First-principles data

formula & space group & method & energy spacing of the two uppermost valence bands [eV] \\
\hline
tetragonal Mg$_{3}$(SO$_{4}$)$_{2}$(OH)$_{2}$ & P4$_{3}$2$_{1}$2 & r²SCAN & 0.00 \\
monoclinic ScV$_{3}$O$_{9}$ & C2/c & r²SCAN & 0.00 \\